First-principles data

r²SCAN+rVV10 with HSE06 band edges predicts that a W (110) [Im-3m] contact to LaAlO3 (10-14) [R-3c] (remark: this method failed a lab check: a barrier's change between two metals on one substrate) has a Schottky barrier Φ_n of 1.29 eV and a Schottky barrier Φ_p of 3.95 eV.
r²SCAN+rVV10 with HSE06 band edges gives a Ta2C (01-11) [P-3m1] contact to MgO (100) [Fm-3m] (remark: this method failed a lab check: a barrier's change between two metals on one substrate) a Schottky barrier Φ_n of 3.02 eV and a Schottky barrier Φ_p of 3.67 eV.
r²SCAN+rVV10 with HSE06 band edges predicts that Fm-3m Co2MnGe(111) on P63/mmc YSF(0001) (remark: this method failed a lab check: a barrier's change between two metals on one substrate) has a Schottky barrier Φ_n of 0.749 eV and a Schottky barrier Φ_p of 2.78 eV.
r²SCAN with HSE06 band edges predicts that LaRh2 on 4H-SiC(0001) (remark: this method failed its lab check) has a Schottky barrier Φ_n of 1.63 eV and a Schottky barrier Φ_p of 1.51 eV.
r²SCAN+rVV10 with HSE06 band edges predicts that an Ag2F (01-11) [P-3m1] contact to ZrO2 (111) [Fm-3m] (remark: this method failed a lab check: a barrier's change between two metals on one substrate) has a Schottky barrier Φ_n of 2.16 eV and a Schottky barrier Φ_p of 2.83 eV.
r²SCAN with HSE06 band edges gives ScNi on CdSe(0001) (remark: this method failed its lab check) a Schottky barrier Φ_n of -0.33 eV and a Schottky barrier Φ_p of 1.75 eV.
r²SCAN+rVV10 with HSE06 band edges gives a NbSe3 (10-1) [P21/m] contact to HfO2 (100) [P42/nmc] (remark: this method failed a lab check: a barrier's change between two metals on one substrate) a Schottky barrier Φ_n of 3.64 eV and a Schottky barrier Φ_p of 2.67 eV.
r²SCAN+rVV10 with HSE06 band edges gives monolayer α-In2Se3 (octahedral In down) on TaC(100) (remark: the sheet didn't stay whole; this method failed a lab check: a barrier's change between two contacts, against spectra) a Schottky barrier Φ_n of -0.452 eV and a Schottky barrier Φ_p of 1.99 eV.
r²SCAN with HSE06 band edges predicts that TiSb2 on Ge(111) (remark: this method failed its lab check) has a Schottky barrier Φ_n of 0.62 eV and a Schottky barrier Φ_p of 0.03 eV.
r²SCAN+rVV10 with HSE06 band edges gives single-layer HfS2 on a Zn (0001) electrode (remark: this method failed a lab check: a barrier's change between two contacts, against spectra) a Schottky barrier Φ_n of 0.279 eV and a Schottky barrier Φ_p of 1.774 eV.
r²SCAN with HSE06 band edges predicts that YPt2/CdTe (001) (remark: this method failed its lab check) has a Schottky barrier Φ_n of 0.04 eV and a Schottky barrier Φ_p of 1.20 eV.
r²SCAN+rVV10 with HSE06 band edges predicts that a RuO2 (100) [P42/mnm] contact to SrZrO3 (100) [Pm-3m] (remark: this method failed a lab check: a barrier's change between two metals on one substrate) has a Schottky barrier Φ_n of 2.88 eV and a Schottky barrier Φ_p of 1.97 eV.
r²SCAN+rVV10 with HSE06 band edges gives a MnPt (110) [P4/mmm] contact to MoO3 (100) [Pnma] (remark: this method failed a lab check: a barrier's change between two metals on one substrate) a Schottky barrier Φ_n of 0.278 eV and a Schottky barrier Φ_p of 2.92 eV.
r²SCAN with HSE06 band edges gives NbIr on AlGaN2(0001) (remark: this method failed its lab check) a Schottky barrier Φ_n of 1.70 eV and a Schottky barrier Φ_p of 2.48 eV.
r²SCAN+rVV10 with HSE06 band edges predicts that P63/mmc Mg(0001) on P21/c La2SiO5(010), fit 2 (remark: this method failed a lab check: a barrier's change between two metals on one substrate) has a Schottky barrier Φ_n of 1.64 eV and a Schottky barrier Φ_p of 4.60 eV.
r²SCAN+rVV10 with HSE06 band edges predicts that the interface between Pt (111) and MgSiN2 (100) has a Schottky barrier Φ_n of 3.66 eV.
r²SCAN with HSE06 band edges gives Zr5Si3/Ge (100) a Schottky barrier Φ_n of 0.54 eV and a Schottky barrier Φ_p of 0.11 eV.
r²SCAN with HSE06 band edges gives Pd/Si (110) a Schottky barrier Φ_n of 0.58 eV and a Schottky barrier Φ_p of 0.53 eV. Experiment gives Pd on Si a Schottky barrier for electrons of 0.81 eV (film, n-type, epitaxial metal layer) and a Schottky barrier for holes of 0.488 eV (p-type, I-V).
r²SCAN with HSE06 band edges gives TiCu2Al/4H-SiC (000-1) (remark: this method failed its lab check) a Schottky barrier Φ_n of 1.51 eV and a Schottky barrier Φ_p of 1.62 eV.
r²SCAN with HSE06 band edges gives ZrGe2/Ge (111) a Schottky barrier Φ_n of 0.48 eV and a Schottky barrier Φ_p of 0.17 eV.
r²SCAN+rVV10 with HSE06 band edges predicts that a C (0001) [P63/mmc] contact to MgCN2 (01-12) [R-3m] (remark: this method failed a lab check: a barrier's change between two metals on one substrate) has a Schottky barrier Φ_n of 3.52 eV and a Schottky barrier Φ_p of 1.50 eV.
r²SCAN+rVV10 with HSE06 band edges gives a Co2Si (001) [Pnma] contact to Rh2S3 (010) [Pbcn] (remark: this method failed a lab check: a barrier's change between two metals on one substrate) a Schottky barrier Φ_n of 0.59 eV and a Schottky barrier Φ_p of 0.55 eV.
r²SCAN with HSE06 band edges gives Ba/H-terminated diamond (110) (remark: this method failed its lab check) a Schottky barrier Φ_n of 3.41 eV and a Schottky barrier Φ_p of 1.89 eV.
r²SCAN with HSE06 band edges predicts that Ho/ZnTe (110) (remark: this method failed a lab check: a barrier's change between two contacts on one III–V crystal; this method failed a lab check: a barrier's change between two nitrides or other such compounds on Si or Ge; 4f levels left out) has a Schottky barrier Φ_n of 0.48 eV and a Schottky barrier Φ_p of 1.48 eV.
r²SCAN+rVV10 with HSE06 band edges predicts that a ZrTe3 (001) [P21/m] contact to InSe (0001) [P63/mmc] (remark: this method failed a lab check: a barrier's change between two metals on one substrate) has a Schottky barrier Φ_n of 0.61 eV and a Schottky barrier Φ_p of 0.51 eV.
r²SCAN+rVV10 with HSE06 band edges gives Pm-3m ScAl3(100) on C2/m As2Te3(100) (remark: this method failed a lab check: a barrier's change between two metals on one substrate) a Schottky barrier Φ_n of 0.190 eV and a Schottky barrier Φ_p of 0.475 eV.
r²SCAN with HSE06 band edges predicts that NiBi2 on AlGaAs2(110) (remark: this method failed its lab check) has a Schottky barrier Φ_n of 0.96 eV and a Schottky barrier Φ_p of 0.78 eV.
r²SCAN with HSE06 band edges gives RhSn2/β-Ga2O3 (100) (remark: this method failed its lab check) a Schottky barrier Φ_n of 0.72 eV and a Schottky barrier Φ_p of 3.46 eV.
r²SCAN+rVV10 with HSE06 band edges gives Pm-3m RuAl(100) on Pbam PbZrO3(001) (remark: this method failed a lab check: a barrier's change between two metals on one substrate) a Schottky barrier Φ_n of 1.55 eV and a Schottky barrier Φ_p of 1.99 eV.
r²SCAN with HSE06 band edges gives YTe/6H-SiC (0001) (remark: this method failed its lab check) a Schottky barrier Φ_n of 0.43 eV and a Schottky barrier Φ_p of 2.48 eV.
r²SCAN with HSE06 band edges gives VIr on AlN(000-1) (remark: this method failed its lab check) a Schottky barrier Φ_n of 1.96 eV and a Schottky barrier Φ_p of 3.64 eV.
r²SCAN+rVV10 with HSE06 band edges predicts that single-layer PtSe2 on a graphite electrode (remark: this method failed a lab check: a barrier's change between two contacts, against spectra) has a Schottky barrier Φ_n of 0.511 eV and a Schottky barrier Φ_p of 1.23 eV.